crystal	system	theory	electron binding energy with the Fermi level taken as zero [eV]	core-level shift [eV]	initial-state shift [eV]	core-level shift due to final-state effects [eV]
cubic Laves phase CaIr2	XPS Ir 4f signal, reference: iridium, in space group 225	DFT-r2SCAN	59.65	-1.15	-1.14	-0.01